| compound | space group | case | theory | workfunction [eV] |
|---|---|---|---|---|
| lanthanum indium oxide (LaInO) | P4/nmm, tetragonal | (001) slab, La-terminated, with 2 O beneath | DFT (r2SCAN) | 3.38 |
| Cr3Si-type Nb3Pt (211) | - | - | DFT (r2SCAN) | 4.00 |